Simulation summary

Ni₂B (dinickel boride) (I4/mcm); PBEsol; unit-cell volume (Z = 4) 101.9 Å³; volume per atom 8.489 Å³